Calculated properties

At the HSE06 hybrid DFT level, Ba2BiOPZn2 (No. 8) shows a ⟨d⟩ from the Bi site to its 3 NNs of 2.790 angstrom.